Within rigid-ion Morse (force field), MgSiO3 (space group C2/m) is found to have a unit cell volume of 203.0 Å³ and a number of formula units Z of 4.
Within r2SCAN+D3(BJ), C22H12Se2 (space group P1) (remark: doubtful: the cell isn't fully relaxed) is found to have a unit cell volume (Z = 2) of 773.7 Å³.
Cr2IrPt5 (space group Cmmm) was studied in PBE, where its unit cell volume equals 236.8 Å³, its number of formula units Z equals 2 and its volume per atom equals 14.80 Å³.
CsTl2ScF6 (space group P21/c) was studied in r2SCAN, where its unit cell volume equals 408.8 Å³ and its number of atoms in the cell equals 20.
Within r2SCAN+rVV10, BaGa4 (space group I4/mmm) is found to have a unit cell volume (10 atoms) of 219.9 Å³.
Within r2SCAN, LiAl3 (space group I4/mmm) is found to have a unit cell volume of 128.5 Å³ and a number of atoms in the cell of 8.
Within r2SCAN+U, Rb2NpZrO6 (space group Fm-3m) is found to have a unit cell volume (40 atoms) of 596.0 Å³.
In5GaN6 (space group P31m) was studied in r2SCAN, where its unit cell volume (Z = 1) equals 177.6 Å³.
UMoO6 (space group R3) was studied in r2SCAN, where its unit cell volume (hexagonal axes) equals 358.1 Å³ and its number of atoms in the cell equals 24.
Within PET-MAD-S 1.6 (machine-learned potential), In2AlNAs2 (space group I-4m2) is found to have a unit cell volume of 261.3 Å³ and a number of atoms in the cell of 12.
Within PBE+U, HgZn5Se3Te3 (space group P3m1) is found to have a unit cell volume of 325.0 Å³ and a number of atoms in the cell of 12.
Within r2SCAN, LuMn6GaSn5 (space group P-6m2) is found to have a unit cell volume (Z = 1) of 243.2 Å³.
YHf2B6 (space group P6/mmm) was studied in r2SCAN, where its unit cell volume (9 atoms) equals 95.13 Å³ and its volume per atom equals 10.57 Å³.
Within PET-OMAD-S (machine-learned potential), Pb5HgSe6 (space group C2/m) is found to have a unit cell volume (Z = 2) of 658.6 Å³ and a volume per atom of 27.44 Å³.
Al4NPAs2 (space group Amm2) was studied in GFN1-xTB (tight binding), where its unit cell volume (16 atoms) equals 304.4 Å³.
Within r2SCAN, Co3Pd3Pt2 (space group Cmmm) is found to have a unit cell volume of 221.0 Å³, a number of formula units Z of 2 and a volume per atom of 13.81 Å³.
calcium hexaboride (space group Pm-3m) was studied in PET-MAD-S 1.6 (machine-learned potential), where its unit cell volume (7 atoms) equals 70.36 Å³ and its volume per atom equals 10.05 Å³.
ZrCuSiAs (space group P4/nmm) was studied in r2SCAN, where its unit cell volume equals 129.5 Å³ and its number of formula units Z equals 2.
Within PW91, rutile hafnia is found to have a unit cell volume of 76.11 Å³ and a number of atoms in the cell of 6.
AlB2-type vanadium diboride was studied in PBEsol, where its unit cell volume equals 22.98 Å³, its number of atoms in the cell equals 3 and its volume per atom equals 7.661 Å³.
Within PBE, orthorhombic tungsten phosphide is found to have a unit cell volume of 117.6 Å³ and a number of atoms in the cell of 8.
Within r2SCANh, CsCl-type ruthenium aluminide is found to have a unit cell volume of 26.26 Å³ and a number of atoms in the cell of 2.
SrFI (space group P4/nmm) was studied in PBEsol, where its unit cell volume (Z = 2) equals 156.8 Å³.
K7CuSi8 (space group Pa-3) was studied in r2SCAN, where its unit cell volume (Z = 4) equals 1898 Å³ and its volume per atom equals 29.66 Å³.
Within PET-MAD-S 1.6+D3(BJ) (machine-learned potential), NaLiNb2O6 (space group R3) is found to have a unit cell volume (hexagonal axes, 30 atoms) of 336.9 Å³ and a volume per atom of 11.23 Å³.
Within r2SCAN, Na2Cd2TeO6 (space group C2/m) is found to have a unit cell volume of 300.7 Å³, a number of atoms in the cell of 22 and a volume per atom of 13.67 Å³.
full-Heusler VNi2Sn was studied in HSE06, where its unit cell volume equals 222.9 Å³ and its number of formula units Z equals 4.
Cd2Zn2S3Se (space group R3m) was studied in Stillinger-Weber (force field), where its unit cell volume (hexagonal axes) equals 553.7 Å³, its number of formula units Z equals 3 and its volume per atom equals 23.07 Å³.
PbHg2ZnS4 (space group R3m) was studied in r2SCAN+rVV10, where its unit cell volume (hexagonal axes) equals 618.0 Å³ and its number of formula units Z equals 3.
Within r2SCAN, AuGeAs (space group C2) is found to have a unit cell volume of 261.4 Å³, a number of atoms in the cell of 12 and a volume per atom of 21.78 Å³.
CdZnTe2 (space group R3m) was studied in r2SCAN, where its unit cell volume (hexagonal axes) equals 764.1 Å³ and its number of formula units Z equals 6.
C14 Laves phase NbFe2 (space group P63/mmc) was studied in PBE, where its unit cell volume (Z = 4) equals 156.5 Å³ and its volume per atom equals 13.04 Å³.